Calculated properties

Zr8Mn (I4/mmm) by DFT (r2SCAN) -> E_hull 92 meV/atom, cohesive energy per atom 5.35 eV per atom, density of states at the Fermi level 1.27 per eV per atom, Sommerfeld parameter γ from the bare DOS at EF 27.00 mJ/(mol K²), mass per unit volume 6.43 g/cm3
CaRuAsF (P4/nmm, #129) by PBEsol+DMFT -> γel 2.552 mJ/(mol K²)
La2Cu6P3 (P-62m) by DFT (r2SCAN) -> E_hull 60 meV/atom, cohesive energy per atom 4.42 eV per atom, density of states at the Fermi level 0.45 per eV per atom, Sommerfeld parameter γ from the bare DOS at EF 11.6 mJ/(mol K²), mass per unit volume 6.91 g/cm3
RuP (Pnma) by PBEsol+DMFT -> γel 4.328 mJ/(mol K²)
Tl5CeSe4 (C2/m, #12) by r2SCAN+rVV10 -> E_hull 16 meV/atom, cohesive energy per atom 3.56 eV per atom, density of states at the Fermi level 0.24 per eV per atom, Sommerfeld parameter γ from the bare DOS at EF 5.7 mJ/(mol K²), mass per unit volume 7.88 g/cm3, formation enthalpy with spin-orbit coupling -0.822 eV per atom
Cs2FeO4 (Pnma) by r2SCAN+U -> constant-volume heat capacity (Cv, 50 K) 65.1 J/(mol K), constant-volume heat capacity (Cv, 100 K) 96.6 J/(mol K), constant-volume heat capacity (Cv, 200 K) 125.3 J/(mol K), constant-volume heat capacity (Cv, 298 K) 141.4 J/(mol K), constant-volume heat capacity (Cv, 600 K) 162.4 J/(mol K), constant-volume heat capacity (Cv, 1000 K) 170.1 J/(mol K)
SmNi4Sn2 (I4/mcm, #140) by DFT (r2SCAN) (remark: 4f levels left out) -> E_hull 0.0 meV/atom, density of states at the Fermi level 0.58 per eV per atom, Sommerfeld parameter γ from the bare DOS at EF 9.66 mJ/(mol K²), mass per unit volume 9.10 g/cm3, formation enthalpy with spin-orbit coupling -0.393 eV per atom
Zr4InC2Se (P-6m2, #187) by DFT (r2SCAN) -> E_hull 3 meV/atom, cohesive energy per atom 6.47 eV per atom, density of states at the Fermi level 0.18 per eV per atom, Sommerfeld parameter γ from the bare DOS at EF 3.44 mJ/(mol K²), mass per unit volume 6.92 g/cm3
ZrNb2CN2 (Imm2, #44) by PBEsol+DMFT -> γel 4.836 mJ/(mol K²)
Ba2Au4SnSb3 (P-4m2, #115) by r2SCAN+rVV10 -> E_hull 7 meV/atom, cohesive energy per atom 3.83 eV per atom, density of states at the Fermi level 0.28 per eV per atom, Sommerfeld parameter γ from the bare DOS at EF 6.5 mJ/(mol K²), mass per unit volume 9.80 g/cm3, formation enthalpy with spin-orbit coupling -0.676 eV per atom
NiAs-type TiSb (P6_3/mmc, #194) by r2SCAN, harmonic -> first phonon band gap edge ratio from r2SCAN (upper/lower, 1 when there is no gap) 1.25, phonon zero-point energy computed with the r2SCAN functional 30.6 meV/atom, S_vib(298 K, r2SCAN) 67.8 J/(mol K)
Heusler ZrPd2Al by PBEsol+DMFT -> γel 6.256 mJ/(mol K²)
Cu2SO4 (C2/c, #15) by DFT (r2SCAN) -> phonon entropy at 50 K 23.8 J/(mol K), phonon entropy at 100 K 60.2 J/(mol K), phonon entropy at 200 K 118.3 J/(mol K), phonon entropy at 298 K 163.1 J/(mol K), phonon entropy at 600 K 260.4 J/(mol K), phonon entropy at 1000 K 343.0 J/(mol K) [expt.: Cu2SO4 (Fddd): standard entropy 43.6 cal/(mol K) (298 K)]
Fe4Ni7Pd (P-1, #2) by DFT (r2SCAN) -> E_hull 80 meV/atom, cohesive energy per atom 4.66 eV per atom, density of states at the Fermi level 0.72 per eV per atom, Sommerfeld parameter γ from the bare DOS at EF 20.5 mJ/(mol K²), mass per unit volume 8.97 g/cm3
EuAg2Al3 (P6/mmm, #191) by DFT (r2SCAN) -> E_hull 0.0 meV/atom, cohesive energy per atom 3.46 eV per atom, density of states at the Fermi level 0.39 per eV per atom, Sommerfeld parameter γ from the bare DOS at EF 5.52 mJ/(mol K²), mass per unit volume 6.34 g/cm3
ScCrPd14 (P4/mmm, #123) by DFT (r2SCAN) -> E_hull 15 meV/atom, cohesive energy per atom 4.32 eV per atom, density of states at the Fermi level 1.23 per eV per atom, Sommerfeld parameter γ from the bare DOS at EF 46.2 mJ/(mol K²), mass per unit volume 10.93 g/cm3
Sc3NiIr (Pmmn, #59) by DFT (r2SCAN) -> E_hull 82 meV/atom, cohesive energy per atom 5.40 eV per atom, density of states at the Fermi level 0.95 per eV per atom, Sommerfeld parameter γ from the bare DOS at EF 11.20 mJ/(mol K²), mass per unit volume 6.96 g/cm3, formation enthalpy with spin-orbit coupling -0.625 eV per atom
low quartz (SiO2) by DFT (r2SCAN) -> entropy at 298.15 K 41.64 J/(mol K) [expt.: standard entropy 41.4 J/(mol K) (quartz, 298 K, calorimetry)]
CaMnCuGe2 (I-4m2, #119) by DFT (r2SCAN) -> E_hull 13 meV/atom, cohesive energy per atom 3.85 eV per atom, density of states at the Fermi level 0.21 per eV per atom, Sommerfeld parameter γ from the bare DOS at EF 2.45 mJ/(mol K²), mass per unit volume 5.54 g/cm3
GaVO4 (R3c, #161) by a learned potential, harmonic, at constant volume, without any electrons' part, on a structure that the potential relaxed and DFT didn't -> harmonic heat capacity at 298 K by a learned potential 107.4 J/(mol K)
CaFe2Si2 (I4/mmm, #139), +2% axial strain in the [100] direction by PBEsol+DMFT -> γel 45.670 mJ/(mol K²)
Y2IrAuGa4 (Amm2) by DFT (r2SCAN) -> E_hull 35 meV/atom, cohesive energy per atom 4.57 eV per atom, density of states at the Fermi level 0.35 per eV per atom, Sommerfeld parameter γ from the bare DOS at EF 6.64 mJ/(mol K²), mass per unit volume 9.46 g/cm3, formation enthalpy with spin-orbit coupling -0.806 eV per atom
Ta2WMoP4 (P3m1, #156) by PBEsol+DMFT -> γel 8.808 mJ/(mol K²)
CaScHfIr2 (I-4m2, #119) by DFT (r2SCAN) -> E_hull 58 meV/atom, cohesive energy per atom 6.16 eV per atom, density of states at the Fermi level 0.44 per eV per atom, Sommerfeld parameter γ from the bare DOS at EF 5.20 mJ/(mol K²), mass per unit volume 9.92 g/cm3, formation enthalpy with spin-orbit coupling -0.800 eV per atom
Li2MnSi2O6 (Fdd2, #43) by r2SCAN+U, quasi-harmonic to first order, at constant pressure, with the electrons' part, if any -> Cp(300 K) from r2SCAN+U 184 J/(mol K)
Ac2Ni2Se (R-3m, #166) by r2SCAN+rVV10 -> E_hull 0.0 meV/atom, cohesive energy per atom 5.04 eV per atom, density of states at the Fermi level 0.82 per eV per atom, Sommerfeld parameter γ from the bare DOS at EF 9.70 mJ/(mol K²), mass per unit volume 8.60 g/cm3, formation enthalpy with spin-orbit coupling -1.004 eV per atom
CrZr2S4 (C2/m, #12) by DFT (r2SCAN) -> E_hull 8 meV/atom, cohesive energy per atom 5.39 eV per atom, density of states at the Fermi level 0.28 per eV per atom, Sommerfeld parameter γ from the bare DOS at EF 4.62 mJ/(mol K²), mass per unit volume 4.45 g/cm3
Ni5CuB2 (Immm, #71) by DFT (r2SCAN) -> E_hull 86 meV/atom, cohesive energy per atom 5.09 eV per atom, density of states at the Fermi level 0.40 per eV per atom, Sommerfeld parameter γ from the bare DOS at EF 7.52 mJ/(mol K²), mass per unit volume 8.07 g/cm3
Li4CoTeO6 (C2, #5) by r2SCAN+U, quasi-harmonic to first order, at constant pressure, with the electrons' part, if any -> Cp(300 K) from r2SCAN+U 234 J/(mol K)
TiFe4In (F-43m, #216) by DFT (r2SCAN) -> E_hull 30 meV/atom, cohesive energy per atom 4.38 eV per atom, density of states at the Fermi level 0.68 per eV per atom, Sommerfeld parameter γ from the bare DOS at EF 9.60 mJ/(mol K²), mass per unit volume 7.74 g/cm3
Cu2Au3Ga (Cmmm, #65) by DFT (r2SCAN) -> E_hull 43 meV/atom, cohesive energy per atom 3.55 eV per atom, density of states at the Fermi level 0.29 per eV per atom, Sommerfeld parameter γ from the bare DOS at EF 4.08 mJ/(mol K²), mass per unit volume 14.39 g/cm3, formation enthalpy with spin-orbit coupling -0.075 eV per atom
Co2B (I4/mcm, #140), at p = 8 GPa by PBEsol+DMFT -> γel 31.20 mJ/(mol K²) [expt.: Co2B (I4/mcm) at ambient pressure: Sommerfeld coefficient 13.401 mJ/(mol K²)]